Calculated properties

Calculations on the (1 1 0) Mn2Al3 surface (P4132, no. 213) with r2SCAN yield a surface energy of 1.49 J/m².
Calculations on cubic CsAu(110) deposited on tetragonal Cu2CdSiTe4(001) with r2SCAN+rVV10 yield a work of separation of 0.63 J/m², a shortest distance across of 2.51 Å and an interface dipole of -1.51 eV.
With r2SCAN, we obtain for Zn4Sn3O10 (Pmn21, no. 31) a density of 6.37 g/cm³, an energy above competing phases of 18 meV/atom and a cohesive energy of 4.33 eV/atom.
With HSE06, we obtain for RuCoNi2 (R-3m, no. 166) a net magnetic moment of 1.26 μB per atom.
With r2SCAN+U+rVV10, we obtain for RbMoH2Cl8 (P-1) a field gradient Vzz (Rb) of 4.25 ×10²¹ V/m², a field gradient's asymmetry (Rb) of 0.76, a quadrupole coupling size (Rb) of 13.7 MHz, a highest NQR line (Rb) of 7.50 MHz, a field gradient Vzz (Mo) of -13.0 ×10²¹ V/m² and a field gradient's asymmetry (Mo) of 0.80.
With r2SCAN, we obtain for CsLi2Tl2ScF8 (P-3m1, no. 164) (remark: without LO-TO splitting) a highest zone-center phonon frequency of 562 cm⁻¹.
Calculations on ScAlTe3 (Ama2, no. 40) with r2SCAN and r2SCAN+rVV10 (remark: signs depend on the cell's orientation) yield an electrons' part of the Pockels coefficient (r33) of 1.58 pm/V, an electrons' part of the Pockels coefficient (r23) of 0.01 pm/V, an electrons' part of the Pockels coefficient (r51) of -0.93 pm/V, an electrons' part of the Pockels coefficient (r42) of 0.01 pm/V and an electrons' part of the Pockels coefficient (r13) of -0.92 pm/V.
Calculations on MgPb3Se3Te (R3m, no. 160) with HSE06 yield a volume of 32.1 Å³ per atom.
With HSE06, we obtain for CoMn (P4/mmm, no. 123) a density of states within about 0.4 eV of the Fermi level of 0.308 states/eV per atom, a spin polarisation near the Fermi level of -32.70 % and a largest spin moment on one atom of 4.326 μB.
With r2SCAN, we obtain for CaLaPdGe2 (C2/m, no. 12) a colour CIELAB (L*) of 74, a colour CIELAB (a*) of -2, a colour CIELAB (b*) of 2 and a colour CIELAB (C*) of 3.
With r2SCAN, we obtain for Ti5Zn (Cmmm, no. 65) a plasma frequency of 1.89 eV, a rms Fermi velocity of 1.98 ×10⁵ m/s, a resistivity times mean free path of 29.3 ×10⁻¹⁶ Ω m², a lowest plasma frequency of 1.75 eV, a highest plasma frequency of 1.98 eV and a resistivity times mean free path along best axis of 27.6 ×10⁻¹⁶ Ω m².
With r2SCAN, we obtain for Co2RuIr2 (P-3m1) a field gradient Vzz (Co) of -2.00 ×10²¹ V/m², a field gradient's asymmetry (Co) of 0.00, a quadrupole coupling size (Co) of 20.3 MHz, a highest NQR line (Co) of 4.36 MHz and a field gradient's asymmetry (Ru) of 0.00.
Calculations on KGe2Te4 (Cm, no. 8) with r2SCAN+rVV10 yield a volume of 35.7 Å³ per atom.
Calculations on YbZn13 (Fm-3c, no. 226) with r2SCAN yield a states at Fermi level with spin-orbit coupling of 0.20 per eV per atom.
With r2SCAN+rVV10, we obtain for amorphous 48.4SnO2–13.7Ga2O3–27.3ZnO–10.6Al2O3 (mol%) (remark: a learned potential made the glass) a density of 5.64 g/cm³.
Calculations on Y6In5Al (Cmmm, no. 65) with r2SCAN yield a shear modulus of 25.0 GPa, a Young's modulus of 66.1 GPa, a Poisson ratio of 0.32, a density of 6.05 g/cm³, a hydrostatic bulk modulus of 62.3 GPa and a universal anisotropy index of 5.7.